First-principles data

r²SCAN with spin–orbit coupling predicts that electron transport in Ta$_3$AlC$_2$ MAX phase (remark: The undoped crystal's own electrons and holes change the coefficient by 10 μV/K or more up to 10²⁰ per cm³ at 300 K, up to 10²¹ at 600 K and up to 10²¹ at 900 K, and the second set's often at heavier doping and lower temperature too. Those values hang on the overlap, and on giving electrons and holes the same relaxation time. r2SCAN can close a real gap. HSE06 gives these bands no gap) has a S (300 K, doping 1e+18 cm⁻³) of -14 μV K⁻¹, a S (300 K, doping 1e+19 cm⁻³) of -15 μV K⁻¹, a S (300 K, doping 1e+20 cm⁻³) of -28 μV K⁻¹ and a S (300 K, doping 1e+21 cm⁻³) of -41 μV K⁻¹.

HSE06 with spin–orbit coupling gives p-type carriers in half-Heusler TiIrSb (#216) a S (300 K, doping 1e+18 cm⁻³) of 566 μV K⁻¹, a S (300 K, doping 1e+19 cm⁻³) of 369 μV K⁻¹, a S (300 K, doping 1e+20 cm⁻³) of 185 μV K⁻¹ and a S (300 K, doping 1e+21 cm⁻³) of 66 μV K⁻¹.

r²SCAN with spin–orbit coupling gives electrons in BiScS3 (R3c) (remark: The undoped crystal's own electrons and holes change the coefficient by 10 μV/K or more up to 10¹⁸ per cm³ at 900 K, and the second set's often at heavier doping and lower temperature too. Those values hang on the gap, and on giving electrons and holes the same relaxation time. r2SCAN usually makes a gap too narrow. HSE06 gives these bands a gap of 1.61 eV) a S (300 K, doping 1e+18 cm⁻³) of -532 μV K⁻¹, a S (300 K, doping 1e+19 cm⁻³) of -334 μV K⁻¹, a S (300 K, doping 1e+20 cm⁻³) of -144 μV K⁻¹ and a S (300 K, doping 1e+21 cm⁻³) of -54 μV K⁻¹.

HSE06 with spin–orbit coupling predicts that p-type carriers in silver orthotellurate (Ag$_6$TeO$_6$) (#148) has a S (300 K, doping 1e+18 cm⁻³) of 716 μV K⁻¹, a S (300 K, doping 1e+19 cm⁻³) of 518 μV K⁻¹, a S (300 K, doping 1e+20 cm⁻³) of 320 μV K⁻¹ and a S (300 K, doping 1e+21 cm⁻³) of 130 μV K⁻¹.

HSE06 with spin–orbit coupling gives p-type carriers in MgH$_4$C$_4$O$_6$ (#15) (remark: The holes are so heavy that they may hop rather than move in bands, which the calculation assumes) a S (300 K, doping 1e+18 cm⁻³) of 737 μV K⁻¹, a S (300 K, doping 1e+19 cm⁻³) of 539 μV K⁻¹, a S (300 K, doping 1e+20 cm⁻³) of 340 μV K⁻¹ and a S (300 K, doping 1e+21 cm⁻³) of 140 μV K⁻¹.

HSE06 with spin–orbit coupling predicts that electron transport in SrBiSbO$_6$ (#163) has a S (300 K, doping 1e+18 cm⁻³) of -398 μV K⁻¹, a S (300 K, doping 1e+19 cm⁻³) of -208 μV K⁻¹ and a S (300 K, doping 1e+20 cm⁻³) of -71 μV K⁻¹.

HSE06 with spin–orbit coupling predicts that p-type carriers in ZnSnO$_2$ (#12) has a S (300 K, doping 1e+18 cm⁻³) of 704 μV K⁻¹, a S (300 K, doping 1e+19 cm⁻³) of 505 μV K⁻¹, a S (300 K, doping 1e+20 cm⁻³) of 307 μV K⁻¹ and a S (300 K, doping 1e+21 cm⁻³) of 107 μV K⁻¹.

HSE06 with spin–orbit coupling gives electrons in BaNb2O3(AsO4)2 (R-3m) a S (300 K, doping 1e+18 cm⁻³) of -517 μV K⁻¹, a S (300 K, doping 1e+19 cm⁻³) of -319 μV K⁻¹, a S (300 K, doping 1e+20 cm⁻³) of -124 μV K⁻¹ and a S (300 K, doping 1e+21 cm⁻³) of -101 μV K⁻¹.

r²SCAN with spin–orbit coupling gives holes in Sr3Ga2P4 (C2/c) a S (300 K, doping 1e+18 cm⁻³) of 403 μV K⁻¹, a S (300 K, doping 1e+19 cm⁻³) of 214 μV K⁻¹, a S (300 K, doping 1e+20 cm⁻³) of 75 μV K⁻¹ and a S (300 K, doping 1e+21 cm⁻³) of 28 μV K⁻¹.

HSE06 with spin–orbit coupling gives p-type carriers in rhombohedral barium cerium oxide a S (300 K, doping 1e+18 cm⁻³) of 530 μV K⁻¹, a S (300 K, doping 1e+19 cm⁻³) of 336 μV K⁻¹, a S (300 K, doping 1e+20 cm⁻³) of 171 μV K⁻¹ and a S (300 K, doping 1e+21 cm⁻³) of 92 μV K⁻¹.

r²SCAN with spin–orbit coupling gives p-type carriers in double perovskite Ca$_2$MgTeO$_6$ (remark: The holes are so heavy that they may hop rather than move in bands, which the calculation assumes) a S (300 K, doping 1e+18 cm⁻³) of 766 μV K⁻¹, a S (300 K, doping 1e+19 cm⁻³) of 567 μV K⁻¹, a S (300 K, doping 1e+20 cm⁻³) of 370 μV K⁻¹ and a S (300 K, doping 1e+21 cm⁻³) of 179 μV K⁻¹.

HSE06 with spin–orbit coupling gives p-type carriers in YAgS$_2$ (#156) a S (300 K, doping 1e+18 cm⁻³) of 636 μV K⁻¹, a S (300 K, doping 1e+19 cm⁻³) of 438 μV K⁻¹, a S (300 K, doping 1e+20 cm⁻³) of 241 μV K⁻¹ and a S (300 K, doping 1e+21 cm⁻³) of 74 μV K⁻¹.

r²SCAN with spin–orbit coupling predicts that electrons in Cu2Sb (P4/nmm) (remark: The undoped crystal's own electrons and holes change the coefficient by 10 μV/K or more up to 10²¹ per cm³ at 300 K, up to 10²¹ at 600 K and up to 10²¹ at 900 K, and the second set's often at heavier doping and lower temperature too. Those values, of which some even have their sign reversed, hang on the overlap, and on giving electrons and holes the same relaxation time. r2SCAN can close a real gap) has a S (300 K, doping 1e+18 cm⁻³) of 2 μV K⁻¹, a S (300 K, doping 1e+19 cm⁻³) of 2 μV K⁻¹, a S (300 K, doping 1e+20 cm⁻³) of 2 μV K⁻¹ and a S (300 K, doping 1e+21 cm⁻³) of 2 μV K⁻¹.

r²SCAN with spin–orbit coupling gives electron transport in Na$_2$MgB$_4$N$_4$H$_{20}$ (#88) a S (300 K, doping 1e+18 cm⁻³) of -523 μV K⁻¹, a S (300 K, doping 1e+19 cm⁻³) of -327 μV K⁻¹, a S (300 K, doping 1e+20 cm⁻³) of -147 μV K⁻¹ and a S (300 K, doping 1e+21 cm⁻³) of -35 μV K⁻¹.

HSE06 with spin–orbit coupling gives holes in ZnInAlF6 (Imma) (remark: The holes are so heavy that they may hop rather than move in bands, which the calculation assumes) a S (300 K, doping 1e+18 cm⁻³) of 778 μV K⁻¹, a S (300 K, doping 1e+19 cm⁻³) of 579 μV K⁻¹, a S (300 K, doping 1e+20 cm⁻³) of 380 μV K⁻¹ and a S (300 K, doping 1e+21 cm⁻³) of 178 μV K⁻¹.

hybrid DFT (HSE06) gives p-type carriers in DyTiO$_3$Cl (#12) a S (300 K, doping 1e+18 cm⁻³) of 707 μV K⁻¹, a S (300 K, doping 1e+19 cm⁻³) of 508 μV K⁻¹, a S (300 K, doping 1e+20 cm⁻³) of 312 μV K⁻¹ and a S (300 K, doping 1e+21 cm⁻³) of 124 μV K⁻¹.

HSE06 with spin–orbit coupling gives electron transport in orthorhombic silicon(IV) sulfide (#72) a S (300 K, doping 1e+18 cm⁻³) of -539 μV K⁻¹, a S (300 K, doping 1e+19 cm⁻³) of -342 μV K⁻¹, a S (300 K, doping 1e+20 cm⁻³) of -158 μV K⁻¹ and a S (300 K, doping 1e+21 cm⁻³) of -39 μV K⁻¹.

r²SCAN with spin–orbit coupling gives p-type carriers in half-Heusler VCoSn (remark: The undoped crystal's own electrons and holes change the coefficient by 10 μV/K or more up to 10¹⁸ per cm³ at 600 K and up to 10¹⁹ at 900 K, and the second set's often at heavier doping and lower temperature too. Those values hang on the gap, and on giving electrons and holes the same relaxation time) a S (300 K, doping 1e+18 cm⁻³) of 755 μV K⁻¹, a S (300 K, doping 1e+19 cm⁻³) of 557 μV K⁻¹, a S (300 K, doping 1e+20 cm⁻³) of 360 μV K⁻¹ and a S (300 K, doping 1e+21 cm⁻³) of 176 μV K⁻¹.

HSE06 with spin–orbit coupling gives p-type carriers in scandium orthoniobate (ScNbO$_4$) (#12) (remark: The holes are so heavy that they may hop rather than move in bands, which the calculation assumes) a S (300 K, doping 1e+18 cm⁻³) of 820 μV K⁻¹, a S (300 K, doping 1e+19 cm⁻³) of 622 μV K⁻¹, a S (300 K, doping 1e+20 cm⁻³) of 423 μV K⁻¹ and a S (300 K, doping 1e+21 cm⁻³) of 223 μV K⁻¹.

r²SCAN with spin–orbit coupling gives holes in CdAlSbS (R3m) (remark: The undoped crystal's own electrons and holes change the coefficient by 10 μV/K or more up to 10¹⁸ per cm³ at 600 K and up to 10¹⁹ at 900 K, and the second set's often at heavier doping and lower temperature too. Those values hang on the gap, and on giving electrons and holes the same relaxation time. r2SCAN usually makes a gap too narrow. HSE06 gives these bands a gap of 0.83 eV) a S (300 K, doping 1e+18 cm⁻³) of 376 μV K⁻¹, a S (300 K, doping 1e+19 cm⁻³) of 192 μV K⁻¹, a S (300 K, doping 1e+20 cm⁻³) of 72 μV K⁻¹ and a S (300 K, doping 1e+21 cm⁻³) of 29 μV K⁻¹.

r²SCAN with spin–orbit coupling predicts that holes in SnS2 (R-3m) has a S (300 K, doping 1e+18 cm⁻³) of 682 μV K⁻¹, a S (300 K, doping 1e+19 cm⁻³) of 484 μV K⁻¹, a S (300 K, doping 1e+20 cm⁻³) of 285 μV K⁻¹ and a S (300 K, doping 1e+21 cm⁻³) of 94 μV K⁻¹.

HSE06 with spin–orbit coupling predicts that electrons in CaCu2F8 (I422) has a S (300 K, doping 1e+18 cm⁻³) of -723 μV K⁻¹, a S (300 K, doping 1e+19 cm⁻³) of -524 μV K⁻¹, a S (300 K, doping 1e+20 cm⁻³) of -328 μV K⁻¹ and a S (300 K, doping 1e+21 cm⁻³) of -142 μV K⁻¹.

HSE06 with spin–orbit coupling predicts that electrons in BrCl (Cmcm) has a S (300 K, doping 1e+18 cm⁻³) of -679 μV K⁻¹, a S (300 K, doping 1e+19 cm⁻³) of -481 μV K⁻¹, a S (300 K, doping 1e+20 cm⁻³) of -292 μV K⁻¹ and a S (300 K, doping 1e+21 cm⁻³) of -146 μV K⁻¹.

r²SCAN with spin–orbit coupling gives p-type carriers in BiB$_2$O$_4$F (#145) (remark: The holes are so heavy that they may hop rather than move in bands, which the calculation assumes) a S (300 K, doping 1e+18 cm⁻³) of 775 μV K⁻¹, a S (300 K, doping 1e+19 cm⁻³) of 577 μV K⁻¹, a S (300 K, doping 1e+20 cm⁻³) of 380 μV K⁻¹ and a S (300 K, doping 1e+21 cm⁻³) of 186 μV K⁻¹.